DFT results

## Au4SnSb [F-43m, #216], Sn-119 Moessbauer spectrometry
r²SCAN results
isomer shift against CaSnO3 or SnO2 (Sn): 3.30 mm/s
quadrupole splitting (Sn): 0.00 mm/s

## HgSnAs2 [I-42d, #122], Sn-119 Moessbauer spectrometry
r2SCAN+rVV10 results
isomer shift against CaSnO3 or SnO2 (Sn): 1.87 mm/s
quadrupole splitting (Sn): 0.01 mm/s
field gradient's asymmetry (Sn): 0.00